Compound; Symmetry; Method; Atomic volume [Å³ per atom]
KInAs; C2/m, #12; r²SCAN+rVV10; 30.5
MnZrO3; R-3, #148; r²SCAN+U; 12.3
Hf4GaSi3; Pmm2, #25; DFT (r2SCAN); 17.2
Rh3CuZn2; Cmmm; DFT (r2SCAN); 13.1
Sc2Al4C5; R-3m, #166; DFT (r2SCAN); 11.9
Sr2NiNbO6; I4/m, #87; DFT (r2SCAN); 12.0
LaO2; P-1, #2; DFT-PBEsol; 15.8
Cs2SiAsP; Ima2, #46; hybrid DFT (HSE06); 35.1